Calculated properties

Crystal & Space group & Functional & Result \\
\hline
MgFe$_{3}$AlZrO$_{9}$ & P3c1 & DFT-r2SCAN & stabilisation energy of the lowest-energy order found (collinear or non-collinear) with respect to the candidate's own magnetic order 15.8 meV per magnetic atom; energy lowering due to spin noncollinearity with the structure frozen 25.3 meV per magnetic atom; angle between the nearest non-collinear spins 120 °; energy gain of noncollinear order over the lowest collinear state 15.8 meV per magnetic atom; noncoplanar energy gain ΔE vs. the lowest collinear or coplanar spin arrangement 0.0 meV per magnetic atom; ΔE = E(FM) − E(lowest order, noncollinear included) 349 meV per magnetic atom \\
Zn$_{2}$WO$_{4}$ & P4$_{1}$22 & r²SCAN+U & stabilisation energy of the lowest-energy order found (collinear or non-collinear) with respect to the candidate's own magnetic order 0.0 meV per magnetic atom; energy lowering due to spin noncollinearity with the structure frozen 0.0 meV per magnetic atom; energy gain of noncollinear order over the lowest collinear state 0.0 meV per magnetic atom; noncoplanar energy gain ΔE vs. the lowest collinear or coplanar spin arrangement 0.0 meV per magnetic atom; ΔE = E(FM) − E(lowest order, noncollinear included) 106 meV per magnetic atom; μ₀M (noncollinearity allowed) 0.00 T \\
K$_{8}$Os$_{3}$Nb$_{5}$O$_{24}$ & I4/mmm & DFT-r2SCAN & stabilisation energy of the lowest-energy order found (collinear or non-collinear) with respect to the candidate's own magnetic order 27.3 meV per magnetic atom; energy lowering due to spin noncollinearity with the structure frozen 21.2 meV per magnetic atom; angle between the nearest non-collinear spins 135 °; energy gain of noncollinear order over the lowest collinear state 20.7 meV per magnetic atom; noncoplanar energy gain ΔE vs. the lowest collinear or coplanar spin arrangement 0.0 meV per magnetic atom; ΔE = E(FM) − E(lowest order, noncollinear included) 190 meV per magnetic atom \\